DFT results

Sc5Rh4Ag (P4/mmm); r²SCAN; optical dielectric constant (real part, 633 nm) -5.9; dielectric loss factor ε″ at 633 nm wavelength 9.1
AlInPt$_{4}$Y$_{2}$ (P-3m1); r²SCAN; optical dielectric constant (real part, 633 nm) -3.8; dielectric loss factor ε″ at 633 nm wavelength 13
YZr3N4 (Cmmm); r²SCAN; optical dielectric constant (real part, 633 nm) -9.2; dielectric loss factor ε″ at 633 nm wavelength 1.2
SnPdMg$_{4}$ (C2/c); r²SCAN; optical dielectric constant (real part, 633 nm) -14; dielectric loss factor ε″ at 633 nm wavelength 26
SnZrNiS$_{3}$ (Cmcm); r²SCAN+rVV10; optical dielectric constant (real part, 633 nm) 13; dielectric loss factor ε″ at 633 nm wavelength 19
bismuth dioxide (I4/m); r²SCAN; optical dielectric constant (real part, 633 nm) 3.9; dielectric loss factor ε″ at 633 nm wavelength 0.45
Zn$_{9}$Cu$_{2}$Sr$_{3}$ (Immm); r²SCAN; optical dielectric constant (real part, 633 nm) -9.9; dielectric loss factor ε″ at 633 nm wavelength 17
HfRuP (P-62m); r²SCAN; optical dielectric constant (real part, 633 nm) 14; dielectric loss factor ε″ at 633 nm wavelength 19
Sr2PtAg3Sn4 (P-4m2); r²SCAN; optical dielectric constant (real part, 633 nm) -7.2; dielectric loss factor ε″ at 633 nm wavelength 8.8
Hf2TiAl (P4/mmm); r²SCAN; optical dielectric constant (real part, 633 nm) -5.2; dielectric loss factor ε″ at 633 nm wavelength 28
Al$_{2}$Ga$_{2}$CaSr (P-3m1); r²SCAN; optical dielectric constant (real part, 633 nm) -1.9; dielectric loss factor ε″ at 633 nm wavelength 18
SnIn$_{2}$Au$_{8}$ (Immm); r²SCAN; optical dielectric constant (real part, 633 nm) -17; dielectric loss factor ε″ at 633 nm wavelength 17